DFT results

crystal	space group	system	measured	functional	remark	result
ZnPo	F-43m	(110) surface, 20.0 Å film	-	r²SCAN+D3(BJ)-ATM+SOC	doubtful: it includes the strain energy of another functional's geometry	E_surf 0.34 J m⁻²
BaSrAuGa	Amm2	-	-	r2SCAN	-	electric field gradient (EFG) V_zz at barium nuclei 8.19 ×10²¹ V/m²; η of the EFG at Ba 0.99; Ba quadrupolar coupling magnitude 46.7 MHz; frequency of the uppermost Ba NQR line 26.9 MHz; electric field gradient (EFG) V_zz at strontium nuclei -3.57 ×10²¹ V/m²; η of the EFG at Sr 0.44
Mg4Au4GaHg3	P-43m	-	-	HSE06	-	lowest optical phonon frequency at Γ (imaginary shown as negative) 42.59 cm-1
V2Cu2AlIn	P4mm	1 + 1 superlattice	-	optB86b-vdW	-	theoretical band gap 0.00 eV
Ce5P4S	Immm	-	-	r2SCAN	-	d_NN(Ce–P) 2.92 Å; d_NN(Ce–S) 2.96 Å
MnCoC	P21/c	-	-	r2SCAN	-	bulk modulus K 189 GPa
LaRu2AlO6	Pmn21	(110) surface, 8.9 Å film	-	PBEsol	-	E_vac − E_VBM 3.95 eV
L10 AuCu	-	-1% [110] uniaxial strain	-	r2SCAN	-	lowest optical phonon frequency at Γ (imaginary shown as negative) 137.6 cm-1
Sc3MgN	C2/m	-	-	r2SCAN	-	saturation magnetic polarisation J_s 0.11 T; spin polarization at E_F 1 %
Ti3SnC	Pm-3m	-	-	r2SCAN	-	average volume per atom 15.2 Å3/atom
Sr6Bi2PN(10-1)	P2_1/c	Sr termination above Sr and Sr	-	r²SCAN+rVV10	-	E_surf 0.67 J m⁻²
LaScNi2As2	P-3m1	-	-	r2SCAN	-	L* 74; a* -3; yellowness (b*) 3; metric chroma C*_ab 4
wurtzite cadmium selenide	-	-	thermal conductivity 0.063 W/(cm K) (300 K), thermal conductivity 6.2 W/(m K) (hexagonal, point group 6mm, single crystal, in the basal plane, 293 K), thermal conductivity 6.9 W/(m K) (hexagonal, point group 6mm, single crystal, along c, 293 K)	PBEsol	-	lowest optical phonon frequency at Γ (imaginary shown as negative) 29.84 cm-1; isotropic average of the lattice thermal conductivity tensor at 300 K 7.568 W/m-K; lattice thermal conductivity κ_⊥ (normal to c) at 300 K 7.305 W/m-K; c-axis lattice thermal conductivity at 300 K 8.094 W/m-K; average lattice thermal conductivity of the isotopically pure crystal at 300 K 7.770 W/m-K
BaLa4Cu4FeO13	P4/m	-	-	r2SCAN	-	average volume per atom 12.6 Å3/atom
La2AlSn8	P4/mmm	-	-	r2SCAN	-	unscreened Drude plasma energy 5.69 eV; smallest eigenvalue of the unscreened plasma frequency tensor 4.56 eV; lowest-energy plasmon 13.39 eV; localized surface plasmon resonance quality factor −ε_1/ε_2 at 633 nm 0.88; solar energy absorption of an opaque layer 23 %; luminous transmittance of a 10 nm thick film 19 %
NaAlSe2(110)	I-42d	7.0 Å thick layer	-	MVS	-	surface electron affinity χ 2.14 eV